First-principles data

When Ba3NiCmO6 (R-3c) is calculated with DFT (r2SCAN), the cell volume (hexagonal axes, 66 atoms) is 1065 Å³ and the volume per atom is 16.13 Å³.

We ran hybrid DFT (HSE06) on Zn3Cs2O4 (C2/c, No. 15) and found that its unit cell volume (Z = 4) is 606.2 Å³.

We ran EAM (force field) on Zr4CoNi (I422) and found that its conventional cell volume (12 atoms) is 215.7 Å³.

When Hg4Mg4S5Se3 (R3m, No. 160) is calculated with PET-OMat-S (machine-learned potential), the volume of the conventional unit cell (hexagonal axes) is 1267 Å³ and the number of atoms in the cell is 48.

We ran r²SCAN+rVV10 on YInHfTe5 (P21/m) and found that its unit-cell volume (Z = 2) is 543.7 Å³.

When LaPt2Zn4 (P42/mnm) is calculated with DFT-PBEsol, the unit cell volume is 240.5 Å³, the number of atoms in the cell is 14 and the volume per atom is 17.18 Å³.

We ran DFT (r2SCAN) on SnAu3Mg2La3 (Amm2, No. 38) and found that its unit-cell volume is 456.1 Å³ and its number of formula units Z is 2.

When CoFe3Hf4 (Pmmm, No. 47) is calculated with DFT-PBEsol, the conventional cell volume (8 atoms) is 118.8 Å³.

When Ge3Sn (P2/m, No. 10) is calculated with PET-OMat-S (machine-learned potential), the cell volume is 216.2 Å³ and the number of atoms in the cell is 8.

When ReNpB4 (Pbam, No. 55) is calculated with DFT (r2SCAN), the unit cell volume (24 atoms) is 250.8 Å³ and the volume per atom is 10.45 Å³.

We ran DFT (r2SCAN) on Ir2PrSi (I4_1/amd, No. 141) and found that its unit cell volume (Z = 8) is 598.1 Å³.

We ran GFN1-xTB (tight binding) on MoWS4 (P-6m2, No. 187) (remark: doubtful: it relaxed to a cell whose proportions differ from the given one's by over 8%) and found that its volume of the conventional unit cell (6 atoms) is 103.8 Å³.